Computed values

With r²SCAN+U, we obtain for Nd2ZnMnO6 (C2/m) (remark: 4f levels left out) an energy above the hull (EAH) of 0.0 meV per atom, a density of 7.28 g/cm^3 and a net magnetic moment excluding 4f moments of 0.00 μB per formula unit.
Calculations on Nb$_{2}$RuPtSn$_{2}$ (I$\bar{4}$2d) with r²SCAN yield a ratio of bulk to shear moduli (K/G) of 2.47, a compressional wave velocity of 5.16 km/s, a transverse elastic wave velocity v$_{t}$ of 2.65 km/s, a Debye sound velocity v$_{D}$ of 2.96 km/s, a Debye temperature θ$_{D}$ of 325 K and a glass limit of κ$_{lat}$ of 0.79 W m-1 K-1.
With r²SCAN, we obtain for EuZnH$_{4}$ (Pnma) a m$_{h}$* along b of 13 m0, a hole mass parallel to the c-axis of 13 m0 and a m*$_{h}$,a of 13 m0.
With r²SCAN, we obtain for YPt$_{2}$Ga$_{2}$ (P4/nmm) (remark: metallic, and in good metals electrons carry most of the heat) a ratio of bulk to shear moduli (K/G) of 5.32, a compressional wave velocity of 4.00 km/s, a transverse elastic wave velocity v$_{t}$ of 1.55 km/s, a Debye sound velocity v$_{D}$ of 1.76 km/s, a Debye temperature θ$_{D}$ of 199 K and a glass limit of κ$_{lat}$ of 0.57 W m-1 K-1.
Calculations on ZrTa$_{2}$Fe$_{3}$ (P4/mmm) (spins alternating (110) planes) with r²SCAN+SOC yield a magnetization M of 0.00 μ_B/atom.
Calculations on Sr$_{3}$ScTi$_{2}$O$_{9}$ (P$\bar{3}$m1) with r²SCAN yield a closest Ti–O contact distance of 1.91 Å, a closest Sc–O contact distance of 2.06 Å and a closest Sr–O contact distance of 2.79 Å.
With GGA-PBEsol, we obtain for BaCa$_{6}$ (R$\bar{3}$) an electronic density of states near the Fermi level (within about 0.2 eV) of 1.416 states/eV per atom.
Calculations on As$_{2}$O$_{2}$S (P2$_{1}$/c) with r²SCAN+rVV10 yield a density of 3.74 g/cm^3, an E$_{hull}$ (compound itself excluded from the hull) of 85 meV per atom and a cohesive energy of 3.82 eV per atom.
Calculations on MnIn$_{2}$GaO$_{6}$ (P1) with r²SCAN+U yield a ratio of bulk to shear moduli (K/G) of 2.27, a compressional wave velocity of 6.39 km/s, a transverse elastic wave velocity v$_{t}$ of 3.37 km/s, a Debye sound velocity v$_{D}$ of 3.77 km/s, a Debye temperature θ$_{D}$ of 501 K and a glass limit of κ$_{lat}$ of 1.5 W m-1 K-1.
Calculations on Sr$_{2}$Ca$_{2}$Ru$_{4}$SiGe$_{3}$ (I4mm) (+1.6% biaxial strain in the (001) plane) with MACE-MPA-0 (machine-learned potential) yield a volume of 22.4 Å3/atom.
Calculations on conduction electrons in lanthanum copper oxysulfide (P4/nmm) with HSE06 with spin–orbit coupling yield a max. power factor/τ (T = 300 K) of 5.5 ×10¹⁰ W/(m K² s), a max. power factor/τ (T = 600 K) of 20 ×10¹⁰ W/(m K² s) and a max. power factor/τ (T = 900 K) of 44 ×10¹⁰ W/(m K² s).
With r²SCAN, we obtain for La$_{3}$Au$_{2}$Zn$_{4}$ (C2/m) a mean La Bader volume of 22.8 Å^3, a mean Au Bader volume of 28.8 Å^3 and a mean Zn Bader volume of 20.4 Å^3.